{"formula": "SrRu4Ge6", "sg": "#121", "xc": "r2SCAN", "mean Bader charge on strontium atoms [e]": 1.36, "mean Bader charge on ruthenium atoms [e]": -0.51, "mean Bader charge on germanium atoms [e]": 0.11}
{"formula": "MnHfTe4", "sg": "#10", "xc": "r²SCAN+rVV10", "mean Bader charge on manganese atoms [e]": 0.89, "mean Bader charge on hafnium atoms [e]": 1.80, "mean Bader charge on tellurium atoms [e]": -0.67}
{"formula": "BaIn2(P2O7)2", "sg": "#15", "xc": "r2SCAN", "mean Bader charge on barium atoms [e]": 1.72, "mean Bader charge on indium atoms [e]": 2.15, "mean Bader charge on phosphorus atoms [e]": 3.88, "mean Bader charge on oxygen atoms [e]": -1.54}
{"formula": "Ni12Ga3Ge", "sg": "#123", "xc": "r2SCAN", "mean Bader charge on nickel atoms [e]": -0.13, "mean Bader charge on gallium atoms [e]": 0.46, "mean Bader charge on germanium atoms [e]": 0.22}
{"formula": "Sc5Ga2Si", "sg": "#140", "xc": "r2SCAN", "mean Bader charge on scandium atoms [e]": 1.35, "mean Bader charge on gallium atoms [e]": -2.00, "mean Bader charge on silicon atoms [e]": -2.50}
{"formula": "FeNi6Ag", "sg": "#123", "xc": "r2SCAN", "mean Bader charge on iron atoms [e]": 0.52, "mean Bader charge on nickel atoms [e]": -0.06, "mean Bader charge on silver atoms [e]": -0.18}
{"formula": "YRu2Sb2", "sg": "I4/mmm", "xc": "r2SCAN", "mean Bader charge on yttrium atoms [e]": 1.75, "mean Bader charge on ruthenium atoms [e]": -0.68, "mean Bader charge on antimony atoms [e]": -0.19}
{"formula": "NiPd2I6", "sg": "C2/m", "xc": "r²SCAN+U+rVV10", "mean Bader charge on nickel atoms [e]": 0.75, "mean Bader charge on palladium atoms [e]": 0.19, "mean Bader charge on iodine atoms [e]": -0.19}
{"formula": "Y5PdAu4", "sg": "#123", "xc": "r2SCAN", "mean Bader charge on yttrium atoms [e]": 1.72, "mean Bader charge on palladium atoms [e]": -1.67, "mean Bader charge on gold atoms [e]": -1.73}
{"formula": "Mg2Sn3O8", "sg": "#186", "xc": "r2SCAN", "mean Bader charge on magnesium atoms [e]": 1.77, "mean Bader charge on tin atoms [e]": 2.53, "mean Bader charge on oxygen atoms [e]": -1.39}
{"formula": "NiPt6Ag", "sg": "#123", "xc": "r2SCAN", "mean Bader charge on nickel atoms [e]": 0.59, "mean Bader charge on platinum atoms [e]": -0.15, "mean Bader charge on silver atoms [e]": 0.33}
{"formula": "Zr2Au3Zn3", "sg": "R3m", "xc": "r2SCAN", "mean Bader charge on zirconium atoms [e]": 1.70, "mean Bader charge on gold atoms [e]": -1.20, "mean Bader charge on zinc atoms [e]": 0.07}
{"formula": "Nd7AsBr12", "sg": "R-3", "xc": "r²SCAN+rVV10", "mean Bader charge on neodymium atoms [e]": 1.63, "mean Bader charge on arsenic atoms [e]": -2.25, "mean Bader charge on bromine atoms [e]": -0.76}
{"formula": "ZrPdCuZn", "sg": "#216", "xc": "r2SCAN", "mean Bader charge on zirconium atoms [e]": 1.65, "mean Bader charge on palladium atoms [e]": -1.15, "mean Bader charge on copper atoms [e]": -0.55, "mean Bader charge on zinc atoms [e]": 0.05}
{"formula": "KTlCdCl6", "sg": "#149", "xc": "r²SCAN+rVV10", "mean Bader charge on potassium atoms [e]": 0.87, "mean Bader charge on thallium atoms [e]": 1.41, "mean Bader charge on cadmium atoms [e]": 1.23, "mean Bader charge on chlorine atoms [e]": -0.59}
{"formula": "Mn8N", "sg": "I4/mmm", "xc": "r2SCAN", "mean Bader charge on manganese atoms [e]": 0.20, "mean Bader charge on nitrogen atoms [e]": -1.63}
{"formula": "C3H6S4", "sg": "#14", "xc": "r²SCAN+rVV10", "mean Bader charge on carbon atoms [e]": -0.22, "mean Bader charge on hydrogen atoms [e]": 0.10, "mean Bader charge on sulfur atoms [e]": 0.01}
{"formula": "KInSiSe3", "sg": "#2", "xc": "r²SCAN+rVV10", "mean Bader charge on potassium atoms [e]": 0.83, "mean Bader charge on indium atoms [e]": 0.57, "mean Bader charge on silicon atoms [e]": 2.20, "mean Bader charge on selenium atoms [e]": -1.20}
{"formula": "AgSn(SO4)2", "sg": "#148", "xc": "r2SCAN", "mean Bader charge on silver atoms [e]": 0.81, "mean Bader charge on tin atoms [e]": 2.15, "mean Bader charge on sulfur atoms [e]": 4.04, "mean Bader charge on oxygen atoms [e]": -1.38}
{"formula": "La5Zn3", "sg": "#140", "xc": "r2SCAN", "mean Bader charge on lanthanum atoms [e]": 0.81, "mean Bader charge on zinc atoms [e]": -1.35}
{"formula": "FrRb3I4", "sg": "Cmmm", "xc": "r²SCAN+rVV10", "mean Bader charge on francium atoms [e]": 0.81, "mean Bader charge on rubidium atoms [e]": 0.83, "mean Bader charge on iodine atoms [e]": -0.82}
{"formula": "Ta2FePt9", "sg": "P4/mmm", "xc": "r2SCAN", "mean Bader charge on tantalum atoms [e]": 1.86, "mean Bader charge on iron atoms [e]": 0.93, "mean Bader charge on platinum atoms [e]": -0.52}
{"formula": "Pb6Sb2O13", "sg": "Imm2", "xc": "r2SCAN", "mean Bader charge on lead atoms [e]": 1.66, "mean Bader charge on antimony atoms [e]": 3.07, "mean Bader charge on oxygen atoms [e]": -1.24}
{"formula": "La3CuAu2", "sg": "#65", "xc": "r2SCAN", "mean Bader charge on lanthanum atoms [e]": 1.41, "mean Bader charge on copper atoms [e]": -1.14, "mean Bader charge on gold atoms [e]": -1.54}
{"formula": "CuMg2F6", "sg": "P42/mnm", "xc": "r²SCAN+U", "mean Bader charge on copper atoms [e]": 1.48, "mean Bader charge on magnesium atoms [e]": 1.80, "mean Bader charge on fluorine atoms [e]": -0.85}
{"formula": "YBiFe2O6", "sg": "#146", "xc": "r²SCAN+U", "mean Bader charge on yttrium atoms [e]": 2.25, "mean Bader charge on bismuth atoms [e]": 1.96, "mean Bader charge on iron atoms [e]": 1.89, "mean Bader charge on oxygen atoms [e]": -1.33}
{"formula": "Zr6MoTe2", "sg": "#189", "xc": "r2SCAN", "mean Bader charge on zirconium atoms [e]": 0.90, "mean Bader charge on molybdenum atoms [e]": -2.08, "mean Bader charge on tellurium atoms [e]": -1.66}
{"formula": "Cu2InBS4", "sg": "#82", "xc": "r2SCAN", "mean Bader charge on copper atoms [e]": 0.52, "mean Bader charge on indium atoms [e]": 1.32, "mean Bader charge on boron atoms [e]": 1.58, "mean Bader charge on sulfur atoms [e]": -0.99}
{"formula": "Sc2HfZrAs4", "sg": "#10", "xc": "r2SCAN", "mean Bader charge on scandium atoms [e]": 1.63, "mean Bader charge on hafnium atoms [e]": 1.79, "mean Bader charge on zirconium atoms [e]": 1.72, "mean Bader charge on arsenic atoms [e]": -1.70}
{"formula": "Mg3PtCu2", "sg": "#164", "xc": "r2SCAN", "mean Bader charge on magnesium atoms [e]": 1.58, "mean Bader charge on platinum atoms [e]": -2.49, "mean Bader charge on copper atoms [e]": -1.13}
{"formula": "(NH4)2VO(P2O7)", "sg": "#100", "xc": "r²SCAN+U+rVV10", "mean Bader charge on nitrogen atoms [e]": -1.18, "mean Bader charge on hydrogen atoms [e]": 0.51, "mean Bader charge on vanadium atoms [e]": 2.16, "mean Bader charge on phosphorus atoms [e]": 3.88, "mean Bader charge on oxygen atoms [e]": -1.45}
{"formula": "takedaite (tricalcium diborate)", "xc": "r2SCAN", "mean Bader charge on calcium atoms [e]": 1.61, "mean Bader charge on boron atoms [e]": 2.40, "mean Bader charge on oxygen atoms [e]": -1.61}